Computed values

Task: estimate the r2SCAN+rVV10 result for P63/mmc La(0001) on F-43m BAs(110) (remark: this method failed a lab check: work of separation).
Answer: work of separation (WoS) 2.34 J/m2

Task: estimate the r2SCAN+rVV10 result for a TiGa3(112)/GeAsSe(001) stack (remark: this method failed a lab check: work of separation).
Answer: work of separation (WoS) 0.81 J/m2

Q: What does r2SCAN+rVV10 give for an Al(111)/TlF(100) stack (remark: this method failed a lab check: work of separation)?
A: The work of separation (WoS) is 0.374 J/m2.

Q: What does r2SCAN+rVV10 give for an Au(110)/IrAs3(110) stack, fit 3 (remark: this method failed a lab check: work of separation)?
A: The work of separation (WoS) is 2.05 J/m2.

Task: estimate the r2SCAN+rVV10 result for a WSi2(001)/CoGa3(100) stack.
Answer: work of separation (WoS) 2.82 J/m2 and shortest film–substrate distance 2.49 Å

Q: What does r2SCAN+rVV10 give for a Bi2GeTe4(0001)/Cu3PSe4(010) stack?
A: The work of separation (WoS) is 0.29 J/m2, the shortest film–substrate distance is 3.52 Å and the interface dipole Δ is -0.01 eV.

Task: estimate the r2SCAN+rVV10 result for a PbSe(111)/Fe2O3(0001) stack.
Answer: work of separation (WoS) 0.88 J/m2, shortest film–substrate distance 2.41 Å and interface dipole Δ 0.67 eV

Task: estimate the r2SCAN+rVV10 result for a Ru(0001)/rhombohedral BaTiO3(11-20) stack (remark: this method failed a lab check: work of separation).
Answer: work of separation (WoS) 1.32 J/m2

Q: What does r2SCAN+rVV10 give for Fm-3m MgO(100) on R-3m CuGaO2(01-12)?
A: The work of separation (WoS) is 1.59 J/m2, the shortest film–substrate distance is 1.98 Å and the interface dipole Δ is -1.71 eV.

Task: estimate the r2SCAN+rVV10 result for a Ta2AlC(0001)/AlGaN2(010) [wurtzite (10-10)] stack, fit 4 (remark: this method failed a lab check: work of separation).
Answer: work of separation (WoS) 3.18 J/m2

Task: estimate the r2SCAN+rVV10 result for an YPO4(110)/CaPtF6(01-12) stack.
Answer: work of separation (WoS) 0.61 J/m2, shortest film–substrate distance 2.42 Å and interface dipole Δ 0.37 eV

Q: What does r2SCAN+rVV10 give for a LaCuO3(11-20)/TaMoN(001) stack?
A: The work of separation (WoS) is 3.77 J/m2, the shortest film–substrate distance is 1.89 Å and the contact potential difference V_CPD is 3.23 eV.

Task: estimate the r2SCAN+rVV10 result for a V3Si(111)/InGaO3(0001) stack (remark: this method failed a lab check: work of separation).
Answer: work of separation (WoS) 3.78 J/m2

Q: What does r2SCAN+rVV10 give for a MgGeN2(010)/Bi2GeO5(100) stack?
A: The work of separation (WoS) is 2.54 J/m2, the shortest film–substrate distance is 1.84 Å and the interface dipole Δ is -0.920 eV.

Task: estimate the r2SCAN+rVV10 result for Fm-3m Ag(100) on P-1 HfZrO4(110) [baddeleyite (110)], fit 2 (remark: this method failed a lab check: work of separation).
Answer: work of separation (WoS) 0.951 J/m2

Task: estimate the r2SCAN+rVV10 result for a V3B4(001)/GaS(0001) stack (remark: this method failed a lab check: work of separation).
Answer: work of separation (WoS) 1.50 J/m2